{"formula": "SrCO3", "sg": "C2/m", "xc": "r2SCAN", "distance to the next valence band [eV]": 0.22}
{"formula": "orthorhombic SrLaAuTe2S", "sg": "Cmcm", "xc": "r²SCAN+rVV10", "distance to the next valence band [eV]": 0.00}
{"formula": "monoclinic ZrNbO4", "sg": "C2/m", "xc": "r2SCAN", "distance to the next valence band [eV]": 2.94}
{"formula": "tetragonal Mg6CdZnO8", "sg": "P4/mmm", "xc": "r2SCAN", "distance to the next valence band [eV]": 0.35}
{"formula": "Tl2PbCr2O8", "sg": "R-3m", "xc": "r2SCAN", "distance to the next valence band [eV]": 0.37}
{"formula": "tetragonal Rb2MgBr4", "sg": "I4/mmm", "xc": "r²SCAN+rVV10", "distance to the next valence band [eV]": 0.01}
{"formula": "Cs3Na3Bi2", "sg": "P3m1", "xc": "r²SCAN+rVV10", "distance to the next valence band [eV]": 0.00}
{"formula": "triclinic NaBi3O2(AsO4)2", "sg": "P1", "xc": "r2SCAN", "distance to the next valence band [eV]": 0.28}
{"formula": "rhombohedral ThOsH6", "sg": "R-3m", "xc": "r2SCAN", "distance to the next valence band [eV]": 0.29}
{"formula": "orthorhombic phospham", "sg": "P2_12_12_1", "xc": "r2SCAN", "distance to the next valence band [eV]": 0.34}
{"formula": "trigonal CaPdCl6", "sg": "P-31c", "xc": "r²SCAN+rVV10", "distance to the next valence band [eV]": 0.00}
{"formula": "tetragonal Hf3Ni4Sb4", "sg": "I-42m", "xc": "r2SCAN", "distance to the next valence band [eV]": 0.00}
{"formula": "monoclinic SrAgSbTe3", "sg": "P2_1/m", "xc": "r²SCAN+rVV10", "distance to the next valence band [eV]": 0.14}
{"formula": "orthorhombic Ca3VN3", "sg": "Cmcm", "xc": "r2SCAN", "distance to the next valence band [eV]": 0.00}
{"formula": "orthorhombic Ba2PtH6", "sg": "Cmce", "xc": "r2SCAN", "distance to the next valence band [eV]": 0.00}
{"formula": "tetragonal AgAlSiO4", "sg": "I-4", "xc": "r2SCAN", "distance to the next valence band [eV]": 0.47}